LDA predicts that FrBe2BO3F2 (R32, rhombohedral) has a mean electronic relative permittivity of 2.413, a long-wavelength refractive index (mean over directions) of 1.554 and a birefringence (extraordinary less ordinary index) of -0.062.
PBEsol gives MgTlO6I (P312, trigonal) (remark: doubtful) a mean electronic relative permittivity of 5.864 and a long-wavelength refractive index (mean over directions) of 2.421.